r2SCAN+rVV10 predicts that Sn3SeS2 (Immm, no. 71) has a Bader volume averaged over Sn sites of 22.5 Å³, a Bader volume averaged over Se sites of 29.3 Å³ and a Bader volume averaged over S sites of 26.6 Å³. HSE06 predicts that Pb2MnWO6 (Fm-3m) has a largest unsigned sphere-projected magnetic moment among manganese sites of 4.20 μ_B. r2SCAN+rVV10 gives v_Nb (q = 0) in AgNbO7Se2 (Cmcm, no. 63) (Nb-rich) an unrelaxed defect formation energy of 17.00 eV. PET-OMAD-S (machine-learned potential) gives Rh3LaB (Pm-3m, no. 221) a ΔH_f of -0.60 eV per atom. r2SCAN predicts that K2AgAu (Cmcm) has a r2SCAN plasma frequency of 2.75 eV, a r2SCAN resistivity of a square wire of width 8 nm at room temperature of 31.3 μΩ·cm, a phonon-limited resistivity at 77 K from the Ziman formula (r2SCAN) of 6.49 μΩ·cm, a r2SCAN Drude scattering time τ at room temperature of 23.2 fs, a phonon-limited (1/ρ)(dρ/dT) at room temperature of 0.338 % per K and a resistivity anisotropy ρ_max/ρ_min (r2SCAN) of 2.83. r2SCAN+SOC predicts that Ga4In3P4As3 (R3m, no. 160) (remark: doubtful: it includes the strain energy of another functional's geometry) has a ΔH_f of -0.41 eV per atom. r2SCAN gives Bi2Cs3F9 (P321, no. 150) a Bi–F nearest-neighbor distance of 2.13 angstrom and a Cs–F nearest-neighbor distance of 2.91 angstrom. r2SCAN+rVV10 gives Al2BeAs2Te (P3m1, no. 156) a ΔH_f of -0.54 eV per atom. r2SCAN+rVV10 predicts that SrCuBiSb (P4/nmm) has an imaginary dielectric function ε_2 (interband only) at 3 eV of 11 and an imaginary dielectric function ε_2 (interband only) at 5 eV of 6.9. r2SCAN+U predicts that TaCrRa2O6 (Fm-3m, no. 225) has an abs(C_Q) for O of 3.25 MHz and a highest NQR transition frequency for O of 0.974 MHz. r2SCAN gives GaY3 (I-4, no. 82) a magnetization of 0.21 T and a spin polarization P at the Fermi energy of 37 %. r2SCAN gives SrAsH (P21/m) (+1.6% biaxial strain in the (010) plane, other dimensions held) a lowest zone-centre optic mode frequency (negative when imaginary) of 62.72 cm^-1. r2SCAN gives Rb3Pr2SmO6 (C2/m) an energy separation ΔE to the next valence band of 0.00 eV. r2SCAN predicts that InLiF4 (Pbcn, no. 60) has a pressure derivative of the band gap of 47.9 meV/GPa, a calculated volume deformation potential of the band gap a_V of -3.47 eV, a calculated volume deformation potential of the minimum direct band gap of -3.47 eV and a bulk modulus B of 72.5 GPa. r2SCAN+rVV10 predicts that P42/mnm IrO2(100) on P-4m2 Si3Ge(112) [diamond structure (110)] has a minimum atom–atom distance between film and substrate of 1.67 angstrom and an interface dipole of 1.08 eV. HSE06 gives K2InTiI6 (P1) a largest unsigned sphere-projected magnetic moment among titanium sites of 0.94 μ_B. r2SCAN gives Ga2PdCaSi (Cmcm, no. 63) a calculated band-gap energy of 0.00 eV. r2SCAN with HSE06 band edges gives F_i in MgBaF4 (Cmc21, no. 36) (in the growth that favours it most) a formation energy E_f of the defect with charge +1 for a Fermi level at the top of the valence band of 0.57 eV, a formation energy E_f of the defect with charge 0 for a Fermi level at the top of the valence band of 1.80 eV and a formation energy E_f of the defect with charge -1 for a Fermi level at the top of the valence band of 4.31 eV. r2SCAN+rVV10 predicts that Ag2GeTe2Se (Cmc21, no. 36) has an average phonon frequency of the Ag atoms of 77 cm^-1, an average phonon frequency of the Ge atoms of 173 cm^-1, an average phonon frequency of the Te atoms of 107 cm^-1 and an average phonon frequency of the Se atoms of 137 cm^-1. r2SCAN+U predicts that CuFeRhO4 (P4122) has an average Cu Bader charge of 1.16 e, an average Fe Bader charge of 1.90 e, an average Rh Bader charge of 1.38 e and an average O Bader charge of -1.11 e. r2SCAN+SOC gives HfPdSr2O6 (P21/c, no. 14) a SOC-induced valence-band spin splitting of 0.00 meV, a spin-splitting parameter α of the valence band of 0.00 eV Å, a conduction-band spin splitting Δ_c of 0.00 meV and a conduction-band spin-splitting coefficient α of 0.00 eV Å. HSE06+SOC gives the AlAs/Al0.6875Ga0.3125As interface grown on Al0.6875Ga0.3125As(110) a conduction band lineup (Al0.6875Ga0.3125As measured from AlAs) of 0.166 eV, a valence band lineup (AlAs measured from Al0.6875Ga0.3125As) of -0.186 eV, a calculated energy gap of AlAs of 1.99 eV and a calculated energy gap of Al0.6875Ga0.3125As of 1.97 eV. r2SCAN+rVV10 gives amorphous Al58La29Ta13 oxide (remark: a learned potential made the glass) a gravimetric density of 5.144 g/cm³, an E of 112.408 GPa, an average cation coordination number of 5.452, a mean bond length ⟨d⟩ of 2.098 angstrom and a formation energy per atom of -3.382 eV per atom. r2SCAN predicts that BiSnRh2 (Pmc21, no. 26) has a volume-normalized absorption cross section of a small nanosphere in water (400–700 nm) of 14 μm²/μm³ and a volume-normalized absorption cross section of a small nanosphere in water (700–1350 nm) of 3.6 μm²/μm³. DD-RSH-CAM predicts that H_i in GaLaTe2 (P21/m, no. 11) (remark: further charges may be stable) has a (+/-) defect level above the top of the valence band of 0.99 eV and a (+/-) defect level below the bottom of the conduction band of 0.38 eV. r2SCAN gives GaAu2Mg2 (P4/mbm, no. 127) an incompressibility of 82 GPa. r2SCAN gives BeCd3Se4 (I-42m, no. 121) a volumetric mass density of 5.42 g/cm³, a decomposition energy (negative if stable) of 24 meV atom⁻¹ and a cohesive energy of 2.92 eV per atom. r2SCAN gives Ta2AgBa3O9 (C2/m, no. 12) a maximum sphere-projected spin moment of 0.48 μ_B. r2SCAN with HSE06 band edges predicts that v_Y in AuYBaS3 (Cmcm, no. 63) (in the growth that favours it most) (remark: further charges may be stable; By its imaginary polar vibration the perfect crystal would distort at 0 K, and these numbers are for the undistorted form) has a defect formation enthalpy with the Fermi energy at midgap of -1.14 eV. a fit to the RPA's screening (on r2SCAN's bands) predicts that AgCd2AlS4 (I-42m) has a range-separation parameter μ of 1.25 Å⁻¹. HSE06 gives PdCs2F3Br (Amm2, no. 38) a calculated direct band gap of 3.448 eV. r2SCAN gives Nb2CAs MAX phase (P63/mmc, no. 194) a maximum phonon frequency of 600 cm^-1, an average phonon frequency of 285 cm^-1, a Debye temperature from the mean lattice vibrational frequency of 547 K, a max. phononic bandgap width of 225 cm^-1, a zero-point energy correction of 53.0 meV atom⁻¹ and a specific heat c_v at 298 K of 0.306 J/g·K. As measured, Nb2CAs (P63/mmc) has a Debye temperature of 520 K (211 MAX phase, calorimetric).